r²SCAN predicts that B1 YN has a band gap's slope at 300 K (by vibrations at a fixed lattice) of 0.22 meV/K, a band gap's zero point shift (by vibrations at a fixed lattice) of -52 meV and a band gap's shift at 300 K (by vibrations at a fixed lattice) of -3 meV. r2SCAN+rVV10 predicts that Sr2TeCl2 in P-3m1 has an energy above hull of 16 meV/atom, a cohesive energy of 4.36 eV/atom, a density of 3.93 g/cm³ and a formation energy with spin-orbit coupling of -2.556 eV/atom.